DFT results

Within PET-OMAD-S+D3(BJ) (machine-learned potential), AsPTe$_{3}$ (C2/m, no. 12) is found to have a unit cell volume (20 atoms) of 489.9 Å³ and a volume per atom of 24.49 Å³.
Within r²SCAN+rVV10, K$_{6}$BaBr$_{8}$ (Fm-3m, no. 225) is found to have a unit cell volume (60 atoms) of 2272 Å³.
Within PBEsol, La$_{3}$RhZn$_{2}$ (P4/mmm, no. 123) is found to have a unit cell volume of 144.9 Å³ and a number of formula units Z of 1.
Nd$_{4}$Mg$_{3}$Os$_{2}$ (P2/m, no. 10) was studied in r2SCAN, where its unit cell volume (9 atoms) equals 242.1 Å³.
Within EAM (force field), CoCu (C2/m) is found to have a unit cell volume of 91.84 Å³, a number of formula units Z of 4 and a volume per atom of 11.48 Å³.
Within PET-MAD-S 1.6 (machine-learned potential), La$_{4}$Te$_{2}$Se$_{2}$H$_{3}$F (Cm, no. 8) is found to have a unit cell volume (Z = 2) of 529.2 Å³.
AuCoAsO$_{4}$ (P2$_{1}$/c, no. 14) was studied in PBE+U, where its unit cell volume equals 477.1 Å³ and its number of formula units Z equals 4.
TaSb2 (Immm) was studied in PET-MAD-S 1.6 (machine-learned potential) (remark: doubtful: it relaxed to a cell whose proportions differ from the given one's by over 8%), where its unit cell volume equals 296.3 Å³, its number of atoms in the cell equals 12 and its volume per atom equals 24.69 Å³.
Ni2Rh2Pd (Immm) was studied in MACE-MPA-0 (machine-learned potential), where its unit cell volume (Z = 2) equals 132.9 Å³.
GaSiSe (R-3m, no. 166) was studied in r²SCAN+rVV10, where its unit cell volume (hexagonal axes) equals 417.1 Å³ and its number of atoms in the cell equals 18.
K$_{2}$Te$_{3}$ (Pnma, no. 62) was studied in PBE+D3(BJ), where its unit cell volume (20 atoms) equals 727.7 Å³.
Within r²SCAN+rVV10, CdSiAsP (I2$_{1}$2$_{1}$2$_{1}$, no. 24) is found to have a unit cell volume of 357.0 Å³ and a number of formula units Z of 4.
Within r2SCAN, LiPdGa$_{2}$ (Fm-3m, no. 225) is found to have a unit cell volume (Z = 4) of 227.8 Å³.
CsWCl$_{5}$ (P4/m, no. 83) was studied in r²SCAN+U, where its unit cell volume equals 231.5 Å³ and its number of atoms in the cell equals 7.
BaCl$_{2}$ (P-62m, no. 189) was studied in PBEsol, where its unit cell volume (9 atoms) equals 252.5 Å³ and its volume per atom equals 28.06 Å³.
Al (Cmcm, no. 63) was studied in SOGGA, where its unit cell volume equals 68.65 Å³ and its number of atoms in the cell equals 4.
Within r2SCAN, Bi$_{2}$MgTiO$_{6}$ (R3, no. 146) is found to have a unit cell volume (hexagonal axes, Z = 3) of 378.3 Å³.
Within PBEsol, La6Pd3PtGe4 (C2) is found to have a unit cell volume of 685.0 Å³ and a number of formula units Z of 2.
Within PBEsol, Ag$_{2}$InAlTe$_{4}$ (I-4, no. 82) is found to have a unit cell volume of 502.5 Å³ and a number of formula units Z of 2.
Within r2SCAN, Mg$_{5}$In$_{2}$ (Cmcm, no. 63) is found to have a unit cell volume (28 atoms) of 635.9 Å³.
Gd2RhAg (P4/mmm) was studied in r2SCAN, where its unit cell volume (4 atoms) equals 89.64 Å³.
MnIr (Pmma, no. 51) was studied in HSE06 (remark: not the ground state; doubtful), where its unit cell volume (Z = 2) equals 48.44 Å³.
Within LDA, B8 AlP is found to have a unit cell volume (4 atoms) of 62.49 Å³.
Within PBE+D3(BJ), WSnS2Se2 (P-6m2) is found to have a unit cell volume of 124.5 Å³ and a number of atoms in the cell of 6.
Within r2SCAN, Sc$_{2}$ZrN$_{3}$ (I4/mmm, no. 139) is found to have a unit cell volume of 139.0 Å³, a number of formula units Z of 2 and a volume per atom of 11.58 Å³.
Within PBEsol, TaCoNiAl$_{5}$ (Pmm2, no. 25) is found to have a unit cell volume (8 atoms) of 110.0 Å³.
VCl$_{3}$ (R-3, no. 148) was studied in HSE06, where its unit cell volume (hexagonal axes, Z = 6) equals 661.4 Å³.
Within optB88-vdW, rock-salt ZrN is found to have a unit cell volume (Z = 4) of 97.04 Å³.
Within optPBE-vdW, CuAuSn$_{8}$ (C222, no. 21) is found to have a unit cell volume of 521.2 Å³ and a number of formula units Z of 2.
CuAlF$_{6}$ (R-3, no. 148) was studied in r2SCAN, where its unit cell volume (hexagonal axes) equals 255.1 Å³ and its number of formula units Z equals 3.
Y$_{2}$InGaSe$_{6}$ (P-3m1, no. 164) was studied in PET-MAD-S 1.6 (machine-learned potential), where its unit cell volume equals 289.0 Å³, its number of atoms in the cell equals 10 and its volume per atom equals 28.90 Å³.
CoNiCu3 (R3m) was studied in r2SCAN, where its unit cell volume (hexagonal axes) equals 166.8 Å³ and its number of atoms in the cell equals 15.